Simulation summary

Compound & Space group & Method & Result \\
\hline
monoclinic ordered Hf$_{0.5}$Ti$_{0.5}$O$_2$ & C2/m, No. 12 & r²SCAN & cell volume 304.4 Å³; number of atoms in the cell 24 \\
wolframite-type magnesium molybdate & - & rVV10 & unit cell volume 134.4 Å³; number of atoms in the cell 12 \\
monoclinic Al1 La2 Sb1 Te6 & Cm, No. 8 & rVV10 & volume of the unit cell 736.1 Å³; number of formula units Z 2; volume per atom 36.81 Å³ \\
triclinic ordered ZnBe$_4$Se$_{3.5}$S$_{1.5}$ & P1, No. 1 & r2SCAN+rVV10 & volume of the unit cell 343.0 Å³; number of atoms in the cell 20; volume per atom 17.15 Å³ \\
LiIn2SbTe2 & I-4m2 & r²SCAN & unit cell volume 407.2 Å³; number of atoms in the cell 12; volume per atom 33.93 Å³ \\
tetragonal Cu4 Ni1 Pd1 Zn6 & I4/mmm, No. 139 & HISS & unit cell volume (24 atoms) 310.7 Å³ \\
rhombohedral Pb3 Se2 Te2 Zn1 & R3m, No. 160 & PBEsol & volume of the unit cell (hexagonal axes, 24 atoms) 677.3 Å³ \\
rhombohedral C3 N3 Ta4 W2 & R$\bar{3}$m, No. 166 & r²SCAN & unit cell volume (hexagonal axes, Z = 3) 384.5 Å³ \\
orthorhombic Ca1 Cu1 O2 & Cmmm, No. 65 & PBEsol & volume of the unit cell (Z = 4) 184.6 Å³ \\
trigonal As5 Ga1 Se6 Te3 & P3m1, No. 156 & MACE-MPA-0+D3(BJ) (machine-learned potential) & conventional cell volume 359.9 Å³; number of formula units Z 1 \\
tetragonal H2 Pd1 Rb2 & I4/mmm, No. 139 & PBEsol & conventional cell volume (Z = 2) 228.1 Å³ \\
monoclinic Ag2 Ca1 S1 Si1 Te3 & Cm, No. 8 & PBEsol & unit-cell volume 448.3 Å³; number of formula units Z 2 \\
Li2OsO5 & Cc & r²SCAN & unit cell volume (32 atoms) 375.7 Å³ \\
trigonal Ac1 Na1 O6 Os1 & P312, No. 149 & r²SCAN & unit-cell volume (9 atoms) 134.4 Å³ \\
monoclinic Be2 Ge2 P3 Sb1 & C2, No. 5 & SCAN & conventional cell volume 305.5 Å³; number of formula units Z 2 \\
Hg3WF6 & P-31m & rev-vdW-DF2 & cell volume 207.6 Å³; number of formula units Z 1 \\
orthorhombic ordered Sn$_{0.125}$Si$_{0.375}$Ge$_{0.5}$ & Pmm2, No. 25 & PBE & unit cell volume 190.7 Å³; number of atoms in the cell 8 \\
tetragonal K1 Na2 Rb1 Te2 & P4mm, No. 99 & r2SCAN+rVV10 & conventional cell volume 212.9 Å³; number of formula units Z 1 \\
NaOsH2Br8 & C2/m & r2SCAN+rVV10 & unit cell volume (24 atoms) 638.4 Å³ \\
monoclinic O6 P2 W1 & C2/m, No. 12 & r²SCAN & cell volume (36 atoms) 526.7 Å³; volume per atom 14.63 Å³ \\
LiScF4 & I41/a & r²SCAN & unit cell volume 248.4 Å³; number of atoms in the cell 24; volume per atom 10.35 Å³ \\
rhombohedral Bi1 S6 Sb2 Sc1 & R3m, No. 160 & rVV10 & cell volume V (hexagonal axes, Z = 3) 742.0 Å³ \\
tetragonal Co16 Mo1 Nb1 Ti6 & I$\bar{4}$2m, No. 121 & PBEsol & conventional cell volume (48 atoms) 568.3 Å³ \\
CsCl-type CsBr & Pm-3m & LDA & unit cell volume (2 atoms) 71.27 Å³; volume per atom 35.63 Å³ \\